Task: estimate the HSE06 result for monoclinic Zr6TeS17 in Pm, no. 6 (carriers: holes) (remark: or more).
Answer: largest principal hole effective mass (HSE06) 50 m0